Calculated properties

Pb2Cu2CoO2S2 (space group I4/mmm) by MACE-MPA-0 (machine-learned potential) (remark: doubtful: it relaxed to a cell whose proportions differ from the given one's by over 8%) → unit cell volume 287.1 Å³, number of formula units Z 2
ordered BiSbSTe0.5Se1.5 (space group #8) by SevenNet-0+D3(BJ) (machine-learned potential) → unit cell volume 546.3 Å³, number of atoms in the cell 20
ZrSi2 (space group #63) by DFT (LDA) → unit cell volume 192.3 Å³, number of formula units Z 4, volume per atom 16.03 Å³
GaCoF6 (space group #148) by DFT-r2SCAN → unit cell volume (hexagonal axes) 277.5 Å³, number of atoms in the cell 24
Ir2ZnB2 (space group #139) by revTPSS → unit cell volume (Z = 2) 108.6 Å³
SnGe3Se4 (space group C2/m) by DFT-PBEsol → unit cell volume 361.9 Å³, number of formula units Z 2
Ca5Pd (space group #189) by DFT-HSE06 → unit cell volume 209.2 Å³, number of formula units Z 1
MnOF2 (space group P4/mmm) by DFT-r2SCAN → unit cell volume 51.91 Å³, number of formula units Z 1, volume per atom 12.98 Å³
YThTeBr5 (space group #6) by rev-vdW-DF2 → unit cell volume (8 atoms) 243.6 Å³, volume per atom 30.45 Å³
InSn4 (space group P6/mmm) by DFT-r2SCAN → unit cell volume (5 atoms) 136.6 Å³
Ca2Cu3Si5 (space group #72) by DFT-r2SCAN → unit cell volume (40 atoms) 647.6 Å³, volume per atom 16.19 Å³
Cs2La2Bi2S (space group #139) by PET-MAD-S 1.6 (machine-learned potential) → unit cell volume 619.8 Å³, number of formula units Z 2
ThIn3 (space group Pm-3m) by DFT-r2SCAN → unit cell volume (Z = 1) 105.4 Å³
Ni4GeSi (space group Pmn21) by PET-MAD-S 1.6 (machine-learned potential) → unit cell volume 133.0 Å³, number of formula units Z 2
Li4OCl2 (space group #139) by SevenNet-0 (machine-learned potential) → unit cell volume (Z = 2) 190.4 Å³, volume per atom 13.60 Å³
B2Te5 (space group I4/m) by DFT-PBEsol → unit cell volume (Z = 2) 356.0 Å³